{"formula": "wurtsalt ZnZrN₂", "xc": "phonons at Γ and the response to a field (r2SCAN)", "low-frequency dielectric constant used as input to AMSET": 36.6, "polar phonon effective energy ħω_eff [meV]": 77}